DFT results

Within DFT (r2SCAN), BaNiIrP2 (I-4m2, tetragonal) is found to have an unscreened Drude plasma frequency ħω_p of 4.46 eV, a lowest of the three principal unscreened plasma energies of 3.08 eV, an energy of the lowest-lying plasmon of 13.49 eV, a −Re(ε)/Im(ε) at a wavelength of 633 nm of 0.15, a solar absorptance α_s (opaque) of 49 % and a daylight transmittance of a 10 nm film of 53 %.
Within DFT (r2SCAN), Li3Mg13 (Amm2, orthorhombic) is found to have an unscreened Drude plasma frequency ħω_p of 5.78 eV, a lowest of the three principal unscreened plasma energies of 5.44 eV, an energy of the lowest-lying plasmon of 10.49 eV, a −Re(ε)/Im(ε) at a wavelength of 633 nm of 2.4, a solar absorptance α_s (opaque) of 15 % and a daylight transmittance of a 10 nm film of 23 %.
Dy5Ge3B (P63/mcm, hexagonal) was studied in DFT (r2SCAN), where its unscreened Drude plasma frequency ħω_p equals 2.24 eV, its lowest of the three principal unscreened plasma energies equals 1.69 eV, its energy of the lowest-lying plasmon equals 15.07 eV, its solar absorptance α_s (opaque) equals 50 %, its daylight transmittance of a 10 nm film equals 31 % and its spectral width of the indefinite-permittivity range equals 0.00 eV.
Within DFT (r2SCAN), Sc3Al2Ge4 (C2/m) is found to have an unscreened Drude plasma frequency ħω_p of 2.78 eV, a lowest of the three principal unscreened plasma energies of 2.32 eV, an energy of the lowest-lying plasmon of 16.03 eV, a solar absorptance α_s (opaque) of 46 %, a daylight transmittance of a 10 nm film of 19 % and a spectral width of the indefinite-permittivity range of 0.00 eV.